Computed values

crystal, symmetry, functional, mean on site force constant (Sc) [N/m], mean on site force constant (Ru) [N/m], mean on site force constant (Si) [N/m]
ScRuSi, P-62m, DFT-r2SCAN, 169, 215, 195